DFT results

When BaMgP2O7 (P21/c) is calculated with r²SCAN, the 5p orbital population per Ba atom (occupied states) is 6.0, the occupied Ba 5p band centre relative to the VBM is -9.89 eV, the 3p orbital population per P atom (occupied states) is 1.1, the occupied P 3p band centre relative to the VBM is -4.92 eV, the 2p orbital population per O atom (occupied states) is 5.1 and the occupied O 2p band centre relative to the VBM is -2.50 eV.